Crystal	Symmetry	Case	Functional	Remark	Result
SnPt5CsTe2	Pmma	-	r²SCAN	-	net moment 0.00 μB/atom
BiPd8Te2	Cm	-	r²SCAN	-	states at the Fermi level 0.48 per eV per atom
Rh2YGe	P63/mmc	-	r²SCAN	-	resistivity times mean free path along worst axis 68.5 ×10⁻¹⁶ Ω m²
dolomite CaMgC2O6	-	lithium atom occupying a magnesium lattice site (Li_Mg)	r2SCAN with HSE06 band edges	further charges may be stable	unpaired electrons (charge 0) 1; unpaired electrons (charge -1) 0.00